Q: What does PBEsol+DMFT give for ordered RuGa0.5Al0.5 in No. 225?
A: The electronic specific heat coefficient is 4.874 mJ/(mol K²).

Q: What does r2SCAN give for Au3Sb in No. 62?
A: The convex hull distance ΔE_hull is 69 meV per atom, the cohesion energy is 3.16 eV per atom, the Fermi-level density of states is 0.31 per eV per atom, the band value of the electronic specific heat coefficient is 2.92 mJ/(mol K²), the calculated density is 14.26 g/cm3 and the formation energy with SOC is 0.050 eV per atom.

Q: What does r2SCAN give for Dy3Co2Ge4 in No. 12?
A: The convex hull distance ΔE_hull is 12 meV per atom, the Fermi-level density of states is 0.46 per eV per atom, the band value of the electronic specific heat coefficient is 9.81 mJ/(mol K²), the calculated density is 8.87 g/cm3 and the net moment of the non-4f electrons is 0.00 μB per formula unit.

Task: estimate the PBEsol+DMFT result for the (100) facet of TbNiSb2 in No. 129 (8.6 Å thick layer).
Answer: electronic specific heat coefficient 8.952 mJ/(mol K²)

Task: estimate the r2SCAN result for amorphous W45B32Ta23 (remark: a learned potential made the glass).
Answer: DOS(EF) 0.44 per eV per atom and γ_bare 1.2 ×10⁻⁴ k_B/K per atom

Task: estimate the r2SCAN+rVV10 result for Ag3NbTe2S2 in Cmm2.
Answer: vibrational entropy at 50 K 63.2 J/(mol K), vibrational entropy at 100 K 137.6 J/(mol K), vibrational entropy at 200 K 246.4 J/(mol K), vibrational entropy at 298 K 318.4 J/(mol K), vibrational entropy at 600 K 453.6 J/(mol K) and vibrational entropy at 1000 K 554.4 J/(mol K)

Task: estimate the r2SCAN result for Cs2Ti(IO3)6 in No. 148.
Answer: isochoric molar heat capacity at 50 K 159 J/(mol K), isochoric molar heat capacity at 100 K 297 J/(mol K), isochoric molar heat capacity at 200 K 448 J/(mol K), isochoric molar heat capacity at 298 K 529 J/(mol K), isochoric molar heat capacity at 600 K 624 J/(mol K) and isochoric molar heat capacity at 1000 K 653 J/(mol K)

Task: estimate the r2SCAN result for Au4InSb in No. 13.
Answer: convex hull distance ΔE_hull 60 meV per atom, cohesion energy 3.16 eV per atom, Fermi-level density of states 0.34 per eV per atom, band value of the electronic specific heat coefficient 4.86 mJ/(mol K²), calculated density 13.24 g/cm3 and formation energy with SOC -0.048 eV per atom

Q: What does PBEsol+DMFT give for CuNi5Zn2 in No. 139 (in the CuNi5Al2 lattice)?
A: The electronic specific heat coefficient is 42.248 mJ/(mol K²).

Task: estimate the PBEsol+DMFT result for the (0001) facet of RhPt2Al4 in No. 166 (13.7 Å thick layer).
Answer: electronic specific heat coefficient 2.086 mJ/(mol K²)

Q: What does r2SCAN+rVV10 give for Tl3Au2Br7 in No. 139?
A: The convex hull distance ΔE_hull is 44 meV per atom, the cohesion energy is 2.64 eV per atom, the Fermi-level density of states is 0.12 per eV per atom, the band value of the electronic specific heat coefficient is 3.5 mJ/(mol K²), the calculated density is 7.04 g/cm3 and the formation energy with SOC is -0.497 eV per atom.

Task: estimate the r2SCAN result for Li2Sr6Cd in No. 69.
Answer: convex hull distance ΔE_hull 12 meV per atom, cohesion energy 1.74 eV per atom, Fermi-level density of states 0.86 per eV per atom, band value of the electronic specific heat coefficient 18.18 mJ/(mol K²) and calculated density 2.80 g/cm3

Q: What does PBEsol+DMFT give for the (110) surface of Co2PdAl3 in P4/mmm (5.9 Å film)?
A: The electronic specific heat coefficient is 26.448 mJ/(mol K²).

Task: estimate the PBEsol+DMFT result for Ti4NbCo5 in No. 123.
Answer: electronic specific heat coefficient 53.20 mJ/(mol K²)

Task: estimate the r2SCAN result for CrAl8 in I4/mmm.
Answer: convex hull distance ΔE_hull 61 meV per atom, cohesion energy 3.61 eV per atom, Fermi-level density of states 0.48 per eV per atom, band value of the electronic specific heat coefficient 10.17 mJ/(mol K²) and calculated density 3.16 g/cm3

Q: What does PBEsol, harmonic, at constant volume give for ScGaN2 in Pna21?
A: The PBEsol harmonic phonon heat capacity CV at 298 K is 73.6 J/(mol K).

Q: What does r2SCAN give for Rh8Pd in No. 139?
A: The convex hull distance ΔE_hull is 35 meV per atom, the cohesion energy is 5.26 eV per atom, the Fermi-level density of states is 1.40 per eV per atom, the band value of the electronic specific heat coefficient is 29.61 mJ/(mol K²) and the calculated density is 12.38 g/cm3.

Q: What does r2SCAN+rVV10 give for Sn4AsSe3 in No. 139?
A: The convex hull distance ΔE_hull is 57 meV per atom, the cohesion energy is 3.45 eV per atom, the Fermi-level density of states is 0.34 per eV per atom, the band value of the electronic specific heat coefficient is 6.32 mJ/(mol K²), the calculated density is 6.32 g/cm3 and the formation energy with SOC is -0.316 eV per atom.

Task: estimate the r2SCAN result for La6CoIn2C in No. 148.
Answer: convex hull distance ΔE_hull 83 meV per atom, cohesion energy 4.41 eV per atom, Fermi-level density of states 0.71 per eV per atom, band value of the electronic specific heat coefficient 16.7 mJ/(mol K²) and calculated density 6.34 g/cm3

Q: What does r2SCAN give for yttrium sesquioxide (Y2O3) in No. 167?
A: The vibrational entropy at 50 K is 5.0 J/(mol K), the vibrational entropy at 100 K is 23.0 J/(mol K), the vibrational entropy at 200 K is 66.0 J/(mol K), the vibrational entropy at 298 K is 103.0 J/(mol K), the vibrational entropy at 600 K is 181.0 J/(mol K) and the vibrational entropy at 1000 K is 242.5 J/(mol K).
In the lab, Y2O3 (cubic, Ia-3) shows a standard entropy of 99 J/(mol K) (298 K).

Task: estimate the r2SCAN result for Ca2Co3Ge5 in No. 15.
Answer: convex hull distance ΔE_hull 30 meV per atom, cohesion energy 4.13 eV per atom, Fermi-level density of states 0.34 per eV per atom, band value of the electronic specific heat coefficient 7.9 mJ/(mol K²) and calculated density 6.30 g/cm3

Task: estimate the r2SCAN+rVV10 result for La3Se4 in No. 220.
Answer: vibrational entropy at 50 K 42.7 J/(mol K), vibrational entropy at 100 K 120.4 J/(mol K), vibrational entropy at 200 K 226.8 J/(mol K), vibrational entropy at 298 K 293.3 J/(mol K), vibrational entropy at 600 K 413.7 J/(mol K) and vibrational entropy at 1000 K 502.6 J/(mol K)

Q: What does r2SCAN give for Y3Rh2 in No. 164?
A: The convex hull distance ΔE_hull is 39 meV per atom, the cohesion energy is 5.37 eV per atom, the Fermi-level density of states is 0.55 per eV per atom, the band value of the electronic specific heat coefficient is 6.50 mJ/(mol K²) and the calculated density is 6.64 g/cm3.

Task: estimate the r2SCAN result for SrYPd2Ga2 in No. 164.
Answer: convex hull distance ΔE_hull 24 meV per atom, cohesion energy 4.11 eV per atom, Fermi-level density of states 0.59 per eV per atom, band value of the electronic specific heat coefficient 8.34 mJ/(mol K²) and calculated density 6.59 g/cm3